| Formula | Space group | Functional | Net magnetic moment per formula unit [μB] |
|---|---|---|---|
| ZrNBr | R-3m | vdW-DF3-opt2 | 0.00 |
| CsCl-type TlMg | - | r2SCAN | 0.00 |
| SnZrSr2Si2O10 | Pna21 | HSE06 | 0.00 |
| H2MnO2 | C2/m | SCAN | 0.00 |